- AuGaSi [#12]: DFT-r2SCAN real relative permittivity (n² − k²) at 633 nm -3.0, imaginary part of the dielectric function at 633 nm 30
- TaNbPt [#42]: DFT-r2SCAN real relative permittivity (n² − k²) at 633 nm -0.04, imaginary part of the dielectric function at 633 nm 34
- SrPt2Au3 [P6/mmm]: DFT-r2SCAN real relative permittivity (n² − k²) at 633 nm -4.2, imaginary part of the dielectric function at 633 nm 14
- Ca₃AgGa₃ [#12]: DFT-r2SCAN real relative permittivity (n² − k²) at 633 nm -6.5, imaginary part of the dielectric function at 633 nm 15
- Sr₂Zn₄Ge₃Si [#115]: DFT-r2SCAN real relative permittivity (n² − k²) at 633 nm 14, imaginary part of the dielectric function at 633 nm 16
- Cr₃B₄ [#71]: DFT-r2SCAN imaginary part of the dielectric function at 633 nm 24
- YNbSi [#139]: DFT-r2SCAN real relative permittivity (n² − k²) at 633 nm 4.2, imaginary part of the dielectric function at 633 nm 17
- NbMoB₂ [#26]: DFT-r2SCAN real relative permittivity (n² − k²) at 633 nm 3.3, imaginary part of the dielectric function at 633 nm 18
- Ca₃AgGa [#63]: DFT-r2SCAN real relative permittivity (n² − k²) at 633 nm -8.6, imaginary part of the dielectric function at 633 nm 6.5
- SrMg₇Zn₅ [#44]: DFT-r2SCAN real relative permittivity (n² − k²) at 633 nm -25, imaginary part of the dielectric function at 633 nm 21
- CaPt5Sn2 [Immm]: DFT-r2SCAN real relative permittivity (n² − k²) at 633 nm -4.9, imaginary part of the dielectric function at 633 nm 26
- TaCoNiZn [#216]: DFT-r2SCAN real relative permittivity (n² − k²) at 633 nm 4.9, imaginary part of the dielectric function at 633 nm 35
- CaLaIn [#194]: DFT-r2SCAN real relative permittivity (n² − k²) at 633 nm -1.6, imaginary part of the dielectric function at 633 nm 22
- YInTe₂ [#166]: r2SCAN+rVV10 real relative permittivity (n² − k²) at 633 nm 16, imaginary part of the dielectric function at 633 nm 2.6
- Ni4Ag2Si7 [C2/m]: DFT-r2SCAN real relative permittivity (n² − k²) at 633 nm 4.5, imaginary part of the dielectric function at 633 nm 19
- Zr₄TaIn₃ [#139]: DFT-r2SCAN real relative permittivity (n² − k²) at 633 nm 3.7, imaginary part of the dielectric function at 633 nm 29